MgHf2Au2 [P4/mbm, #127] by r2SCAN → imaginary part of the interband dielectric function at 3 eV 12, imaginary part of the interband dielectric function at 5 eV 5.1